Calculated properties

crystal, space group, system, theory, result
SnZr₃O₈, No. 215, -, DFT (r2SCAN), "density of states effective mass for electrons 2.9 m_e; effective density of states at the conduction band edge at 300 K 1.2e+20 cm⁻³; energy separation to the next conduction band 0.00 eV; mh* 3.7 m_e; m*_DOS,h 16 m_e; Nv at 300 K 1.6e+21 cm⁻³"
AlGaB₂N₄, No. 6, (010)-plane biaxial strain: -3%, DFT (PBEsol), atomic volume 7.8 A^3/atom